Simulation summary

When rhombohedral Si2CGe (space group #160) is calculated with DFT (r2SCAN), the cell volume (hexagonal axes, Z = 3) is 190.4 Å³.
When InAlTe3 (space group P21/m) is calculated with HSE06+D3, the unit cell volume (10 atoms) is 354.0 Å³.
We ran DFT-LDA on tetragonal Sr2TiRuO6 (space group #123) and found that its cell volume V (Z = 1) is 115.0 Å³ and its volume per atom is 11.50 Å³.
We ran r²SCAN+rVV10 on tetragonal PmCd2Sn (space group #123) and found that its unit-cell volume (Z = 1) is 97.40 Å³ and its volume per atom is 24.35 Å³.
When RuBi2 (space group Pnnm) is calculated with vdW-DF3-opt1, the unit cell volume (Z = 2) is 142.7 Å³.
When RaGaGeH (space group P3m1) is calculated with DFT (r2SCAN), the conventional cell volume is 90.84 Å³, the number of atoms in the cell is 4 and the volume per atom is 22.71 Å³.
We ran DFT (PBEsol) on monoclinic Ti2PtAl5 (space group #3) and found that its unit cell volume is 124.2 Å³ and its number of formula units Z is 1.
We ran DFT (PBEsol) on tetragonal Cs2NaTaTe4 (space group #121) and found that its cell volume V is 637.1 Å³ and its number of formula units Z is 2.
We ran r²SCAN+rVV10 on NiGaTe2 (space group P-3m1) and found that its volume of the unit cell is 208.4 Å³ and its number of formula units Z is 2.
When rhombohedral In3AlAs4 (space group #160) is calculated with DFT (PBEsol), the unit cell volume (hexagonal axes) is 644.0 Å³ and the number of formula units Z is 3.
We ran HSE06+D3 on monoclinic KNO (space group #12) and found that its volume of the conventional unit cell (Z = 4) is 184.6 Å³.
When orthorhombic Ag3Cu3Sn2 (space group #25) is calculated with SevenNet-l3i5 (machine-learned potential), the volume of the unit cell (Z = 1) is 136.7 Å³.
When tetragonal CuAlAs4 (space group #76) is calculated with DFT (r2SCAN), the cell volume is 543.4 Å³, the number of atoms in the cell is 24 and the volume per atom is 22.64 Å³.
We ran DFT (r2SCAN) on rhombohedral SrCaU2O8 (space group #166) and found that its volume of the unit cell (hexagonal axes) is 475.9 Å³ and its number of formula units Z is 3.
We ran vdW-DF-cx on 1T-titanium ditelluride (space group #164) and found that its unit-cell volume is 80.48 Å³ and its number of atoms in the cell is 3.
We ran r²SCAN+rVV10 on tetragonal Cs2NbCl5F (space group #107) and found that its volume of the conventional unit cell is 526.7 Å³ and its number of atoms in the cell is 18.
We ran MACE-MPA-0 (machine-learned potential) on Hf2N2O (space group C2/m) and found that its cell volume V is 358.7 Å³ and its number of formula units Z is 6.
We ran DFT (PBEsol) on monoclinic Y2Ag2SeSTe2 (space group #8) and found that its unit-cell volume is 406.3 Å³, its number of atoms in the cell is 16 and its volume per atom is 25.39 Å³.
When triclinic Ti7Ta8SnC16 (space group #2) is calculated with DFT (r2SCAN), the conventional cell volume (Z = 1) is 346.9 Å³.
When monoclinic Cd3HgTe4 (space group #8) is calculated with DFT (PBEsol), the unit cell volume (16 atoms) is 551.8 Å³.
When rhombohedral In2NAs (space group #160) is calculated with DFT-LDA, the volume of the unit cell (hexagonal axes) is 250.5 Å³ and the number of atoms in the cell is 12.
When trigonal SiGe (space group #156) is calculated with DFT-LDA, the volume of the conventional unit cell is 167.3 Å³, the number of formula units Z is 4 and the volume per atom is 20.91 Å³.
We ran GFN1-xTB (tight binding) on In3PAs2 (space group Imm2) and found that its volume of the unit cell is 330.1 Å³ and its number of atoms in the cell is 12.
We ran EAM (force field) on Ag (silver) and found that its unit cell volume is 68.42 Å³ and its number of atoms in the cell is 4.